First-principles data

Ba2CaRe2N6 in C2/m
functional: DFT-r2SCAN
distance to the next valence band: 0.08 eV

lithium gold neptunium oxide (Li₂AuNpO₆) in C2/m, No. 12
functional: DFT-r2SCAN
distance to the next valence band: 0.04 eV

CdAlAsSe in R3m
functional: r2SCAN+rVV10
distance to the next valence band: 0.00 eV

CsI in Fm-3m
functional: r2SCAN+rVV10
distance to the next valence band: 0.00 eV

potassium barium tantalum oxide (KBaTaO₄) in I4mm, No. 107
functional: DFT-r2SCAN
distance to the next valence band: 0.00 eV

KCuHfSe₂S in Cmcm, No. 63
functional: DFT-r2SCAN
distance to the next valence band: 0.32 eV

C₂H₅CuINS in P31c, No. 159
functional: r2SCAN+rVV10
distance to the next valence band: 0.00 eV

Na₂AgSbCl₆ in R3, No. 146
functional: r2SCAN+rVV10
distance to the next valence band: 0.66 eV

lithium indium oxide (Li₅InO₄) in P2/m, No. 10
functional: DFT-r2SCAN
distance to the next valence band: 0.08 eV

Cs₂SeCl₂F₄ in I4/mmm, No. 139
functional: r2SCAN+rVV10
distance to the next valence band: 1.21 eV

Na2CaCeTe4 in P2/m
functional: r2SCAN+rVV10
distance to the next valence band: 0.00 eV

strontium silver iridium fluoride (SrAgIrF₆) in P-31c, No. 163
functional: DFT-r2SCAN
distance to the next valence band: 0.00 eV